## Cu₂MnGa in Fm3̄m, no. 225
DFT-r2SCAN results
calculated density: 8.09 g/cc
signed distance to the hull of all other phases (positive above): 25 meV per atom
cohesive energy (E_coh): 3.60 eV per atom
electronic density of states at the Fermi level N(E_F): 0.31 per eV per atom

## KCo2O3 in Cm
r2SCAN+U+rVV10 results
calculated density: 4.12 g/cc

## alpha-zirconium chloronitride
vdW-DF3-opt2 results
calculated density: 3.98 g/cc
signed distance to the hull of all other phases (positive above): 60 meV per atom

## FeCo₂NiAl₂ in P3̄m1, no. 164
DFT-r2SCAN results
calculated density: 6.83 g/cc
signed distance to the hull of all other phases (positive above): 13 meV per atom
cohesive energy (E_coh): 4.80 eV per atom
electronic density of states at the Fermi level N(E_F): 0.16 per eV per atom

## Si(NH3)H2I2 in Pmn21
r2SCAN+D4 results
calculated density: 2.76 g/cc
signed distance to the hull of all other phases (positive above): 63 meV per atom

## In₂ScGaN₄ in P3m1, no. 156, 1/1 superlattice
DFT-PBEsol results
calculated density: 5.901 g/cc
average nearest-neighbor distance: 2.051 Å
a-axis length: 3.431 Å
lattice constant c: 11.05 Å
mean interatomic distance between gallium and its 4 nearest neighbouring atoms: 2.026 Å
mean interatomic distance between scandium and its 4 nearest neighbouring atoms: 2.079 Å

## Mn₂VO₄ in Imma, no. 74
DFT-r2SCAN results
calculated density: 4.85 g/cc
signed distance to the hull of all other phases (positive above): 6 meV per atom
cohesive energy (E_coh): 5.48 eV per atom

## Li₈GeO₆ in P6₃cm, no. 185
DFT-r2SCAN results
calculated density: 2.69 g/cc
signed distance to the hull of all other phases (positive above): 4 meV per atom
cohesive energy (E_coh): 4.31 eV per atom